DFT results

According to r2SCAN, Y4Ni2InSi4 in C2/m has a second-highest principal plasma energy divided by the highest of 0.87, a solar absorptance α_s (flat surface) of 49 %, a plasmonic quality factor −ε_1/ε_2 at 1064 nm of 0.00, a spectral reflectance at 1064 nm of 54 % and a reflectivity difference ΔR between polarisations at λ = 1064 nm of 6 points.
According to r2SCAN, TmMgGa in P-62m, hexagonal has a second-highest principal plasma energy divided by the highest of 0.66, a solar absorptance α_s (flat surface) of 39 %, a visible light transmittance of a film 10 nm thick of 17 %, a plasmonic quality factor −ε_1/ε_2 at 633 nm of 0.081, a spectral reflectance at 633 nm of 62 % and a reflectivity difference ΔR between polarisations at λ = 633 nm of 1 points.
At the r2SCAN level, Li4Bi3 in I4/mmm, tetragonal shows a second-highest principal plasma energy divided by the highest of 1, a solar absorptance α_s (flat surface) of 34 %, a plasmonic quality factor −ε_1/ε_2 at 633 nm of 0.00, a spectral reflectance at 633 nm of 66 % and a reflectivity difference ΔR between polarisations at λ = 633 nm of 15 points.
According to r2SCAN, V3Te in Pm-3n has a second-highest principal plasma energy divided by the highest of 1, a solar absorptance α_s (flat surface) of 37 %, a visible light transmittance of a film 10 nm thick of 12 %, a plasmonic quality factor −ε_1/ε_2 at 633 nm of 0.058, a spectral reflectance at 633 nm of 66 % and a reflectivity difference ΔR between polarisations at λ = 633 nm of 0 points.